First-principles data

compound  symmetry  case  method  remark  result
BaCuGaGe2  I-4m2  -  r2SCAN meta-GGA  -  mean Bader basin volume (Ba) 25.0 Å³; mean Bader basin volume (Cu) 16.6 Å³; mean Bader basin volume (Ga) 18.1 Å³; mean Bader basin volume (Ge) 23.0 Å³
La3Pd2Ge7  P2/m  -  r2SCAN meta-GGA  -  volume 21.4 Å³ per atom
Au2Cu3AgIn2  C222  -  GGA-PBEsol  -  lowest optical phonon at the zone centre (negative if imaginary) 43.65 cm⁻¹
L-LiTa3O8  -  -  GW (G0W0 from r2SCAN)  -  calculated least direct gap 5.71 eV; quasiparticle weight at valence top 0.76; quasiparticle weight at conduction bottom 0.81; calculated band gap with spin-orbit coupling 5.61 eV; calculated least direct gap with spin-orbit coupling 5.67 eV
MoPt2Se4Te2  Cm  -  PBEsol+DMFT  -  largest lasting moment of a d shell in the paramagnet 0.648 μB; largest instantaneous moment of a d shell 1.887 μB; mass enhancement of the quasiparticles 1.391
Ba2Ti2F11  P3_221  -  r2SCAN+U shifted to the HSE06 gap  -  calculated onset above band gap 0.00 eV; onset of direct absorption at 10 per μm 0.50 eV; direct absorption at 589 nm 0.00 per μm
PaPuO4  I4_1/amd  -  r2SCAN meta-GGA  -  site moments (Pa) 0.17 μB; site moments (Pu) 4.30 μB
La5RhIn2  Pbam  -  r2SCAN meta-GGA  -  absorption of a small sphere in water (400 to 700 nm) 20 μm²/μm³; absorption of a small sphere in water (700 to 1350 nm) 6.0 μm²/μm³
TaNbCo3Cu  R3m  -  MACE-MPA-0 (machine-learned potential)  -  shear modulus (Hill average) 77.90 GPa; Young's modulus (Hill average) 209.9 GPa; elastic constant C11 361.0 GPa; elastic constant C12 185.1 GPa; elastic constant C13 160.0 GPa; elastic constant C33 335.8 GPa
MgZrPd2Sb2  I-42d  -  r2SCAN meta-GGA  -  hole Frohlich coupling 0.113; hole polaron binding 3.0 meV; hole polaron mass 0.28 m_e; mean longitudinal polar phonon 27 meV
cubic Mg3NF3(100) covered by fcc Al(100)  -  -  r2SCAN+rVV10  this method failed a lab check: work of separation  work of separation 0.909 J/m²
amorphous Hf51Si38Al11 oxide  -  -  r2SCAN+rVV10  a learned potential made the glass; this method failed its lab check; its conductivities tend to be low  Allen-Feldman thermal conductivity at 300 K 0.679 W/(m K); thermal diffusivity at 300 K 0.307 mm²/s
Co5PdPt6  Cmmm  -  r2SCAN meta-GGA  -  sizes of spin moments (with spin-orbit coupling, Co) 2.23 μB; sizes of spin moments (with spin-orbit coupling, Pd) 0.29 μB; sizes of spin moments (with spin-orbit coupling, Pt) 0.37 μB; net spin moment (with spin-orbit coupling) 13.02 μB per formula unit
LaAgO3  R-3c  -  r2SCAN meta-GGA  -  field gradient Vzz (O) 13.5 ×10²¹ V/m²; field gradient's asymmetry (O) 0.04; quadrupole coupling size (O) 8.37 MHz; highest NQR line (O) 2.51 MHz
La5As4H  I4/m  (310) surface  r2SCAN meta-GGA  -  surface energy 0.63 J/m²
Te2SO7  Pmn2_1  O_i defect, optimal growth conditions for forming the defect  r2SCAN+rVV10 with HSE06 band edges  The perfect crystal gains by a distortion that a defect or a carrier set off in another calculation, so it is probably unstable at 0 K, and these numbers are for the undistorted form  formation energy with Fermi level in mid gap 1.63 eV